Calculated properties

r²SCAN predicts that the (10-12) facet of FeN<sub>3</sub>Sr<sub>3</sub> [P6<sub>3</sub>/m, No. 176] has a surface energy σ of 0.84 J m-2.

r2SCAN+rVV10 gives La2H2I3Cl [P3m1] a principal EFG component V<sub>zz</sub> at the Cl site of -0.57 ×10²¹ V/m², a (V<sub>xx</sub> − V<sub>yy</sub>)/V<sub>zz</sub> at the Cl site of 0.00, a size of the Cl NMR quadrupolar coupling C<sub>Q</sub> of 1.14 MHz and a highest ν<sub>NQR</sub>(Cl) of 0.568 MHz.